Computed values

Calculations on kutnohorite CaMn(CO₃)₂ (T = 600 K) with r2SCAN+U yield a lattice thermal conductivity (a) of 2.5 W/(m K), a lattice thermal conductivity (b) of 2.5 W/(m K) and a lattice thermal conductivity (c) of 2.2 W/(m K).
Calculations on tristrontium diphosphide [I4̄2d, #122] (T = 600 K) with r2SCAN+rVV10 yield a lattice thermal conductivity (a) of 0.79 W/(m K), a lattice thermal conductivity (b) of 0.79 W/(m K) and a lattice thermal conductivity (c) of 0.86 W/(m K).
With r2SCAN, we obtain for Ce₃CuGeS₇ [P6₃, #173] (T = 300 K) a lattice thermal conductivity (a) of 2.0 W/(m K), a lattice thermal conductivity (b) of 2.0 W/(m K) and a lattice thermal conductivity (c) of 2.7 W/(m K).
Calculations on Cs2Ag2PaTe4 [C2/m] (at 300 K) with r2SCAN+rVV10 yield a lattice thermal conductivity of 0.55 W/(m K), an isotopically pure lattice thermal conductivity of 0.55 W/(m K), a lattice thermal conductivity in 100 nm grains of 0.45 W/(m K), a lattice thermal diffusivity of 0.48 mm²/s, an isochoric heat capacity of 1.15 MJ/(m³ K) and a heat capacity weighted anharmonic linewidth percent of frequency of 5.5.
Calculations on La4FeOS6 [Cm] (at 300 K) with r2SCAN yield a lattice thermal conductivity (a) of 0.72 W/(m K), a lattice thermal conductivity (b) of 0.68 W/(m K) and a lattice thermal conductivity (c) of 0.91 W/(m K).
Calculations on wurtzite boron monoarsenide (T = 600 K) with r2SCAN yield a lattice thermal conductivity of 340 W/(m K), an isotopically pure lattice thermal conductivity of 350 W/(m K), a lattice thermal conductivity in 100 nm grains of 83 W/(m K), a lattice thermal diffusivity of 120 mm²/s, an isochoric heat capacity of 2.71 MJ/(m³ K) and a heat capacity weighted anharmonic linewidth percent of frequency of 0.12.
With r2SCAN+U, we obtain for monoclinic lutetium nickelate (T = 600 K) a lattice thermal conductivity of 3.1 W/(m K), an isotopically pure lattice thermal conductivity of 3.1 W/(m K), a lattice thermal conductivity in 100 nm grains of 2.6 W/(m K), a lattice thermal diffusivity of 0.83 mm²/s, an isochoric heat capacity of 3.76 MJ/(m³ K) and a heat capacity weighted anharmonic linewidth percent of frequency of 4.0.
Calculations on Sr₃Si₂B₆O₁₆ [P1̄, #2] (T = 300 K) with r2SCAN yield a lattice thermal conductivity (a) of 5.5 W/(m K), a lattice thermal conductivity (b) of 3.1 W/(m K) and a lattice thermal conductivity (c) of 5.9 W/(m K).
With r2SCAN+rVV10, we obtain for Sr₂Ca₂SbAsO [I4mm, #107] (T = 300 K) a lattice thermal conductivity (a) of 4.6 W/(m K), a lattice thermal conductivity (b) of 4.6 W/(m K) and a lattice thermal conductivity (c) of 2.3 W/(m K).
With r2SCAN, we obtain for BeCN2 [I-4m2] (at 300 K) a lattice thermal conductivity of 59 W/(m K), an isotopically pure lattice thermal conductivity of 59 W/(m K), a lattice thermal conductivity in 100 nm grains of 38 W/(m K), a lattice thermal diffusivity of 25 mm²/s, an isochoric heat capacity of 2.36 MJ/(m³ K) and a heat capacity weighted anharmonic linewidth percent of frequency of 0.64.
With r2SCAN, we obtain for NZP-type BaTi₄(PO₄)₆ (T = 600 K) a lattice thermal conductivity of 1.4 W/(m K), an isotopically pure lattice thermal conductivity of 1.4 W/(m K), a lattice thermal conductivity in 100 nm grains of 1.4 W/(m K), a lattice thermal diffusivity of 0.52 mm²/s, an isochoric heat capacity of 2.70 MJ/(m³ K) and a heat capacity weighted anharmonic linewidth percent of frequency of 5.8.
Calculations on MgInAlS₄ [I4̄, #82] (T = 600 K) with r2SCAN yield a lattice thermal conductivity of 3.6 W/(m K), an isotopically pure lattice thermal conductivity of 3.6 W/(m K), a lattice thermal conductivity in 100 nm grains of 2.2 W/(m K), a lattice thermal diffusivity of 2.2 mm²/s, an isochoric heat capacity of 1.66 MJ/(m³ K) and a heat capacity weighted anharmonic linewidth percent of frequency of 2.6.
With r2SCAN, we obtain for YTiSbO₆ [P3̄1c, #163] (T = 600 K) a lattice thermal conductivity of 4.0 W/(m K), an isotopically pure lattice thermal conductivity of 4.0 W/(m K), a lattice thermal conductivity in 100 nm grains of 3.2 W/(m K), a lattice thermal diffusivity of 1.3 mm²/s, an isochoric heat capacity of 3.05 MJ/(m³ K) and a heat capacity weighted anharmonic linewidth percent of frequency of 3.8.
With r2SCAN, we obtain for Rb₂GeSi₃O₉ [P6₃/m, #176] (T = 600 K) a lattice thermal conductivity of 2.5 W/(m K), an isotopically pure lattice thermal conductivity of 2.5 W/(m K), a lattice thermal conductivity in 100 nm grains of 2.2 W/(m K), a lattice thermal diffusivity of 0.89 mm²/s, an isochoric heat capacity of 2.76 MJ/(m³ K) and a heat capacity weighted anharmonic linewidth percent of frequency of 3.6.
With r2SCAN, we obtain for La₂MgZnS₅ [Cmc2₁, #36] (T = 300 K) a lattice thermal conductivity of 2.4 W/(m K), an isotopically pure lattice thermal conductivity of 2.4 W/(m K), a lattice thermal conductivity in 100 nm grains of 1.7 W/(m K), a lattice thermal diffusivity of 1.4 mm²/s, an isochoric heat capacity of 1.78 MJ/(m³ K) and a heat capacity weighted anharmonic linewidth percent of frequency of 2.7.
With r2SCAN+U, we obtain for Y₂MnF₈ [C2/m, #12] (T = 300 K) a lattice thermal conductivity (a) of 2.1 W/(m K), a lattice thermal conductivity (b) of 3.9 W/(m K) and a lattice thermal conductivity (c) of 2.6 W/(m K).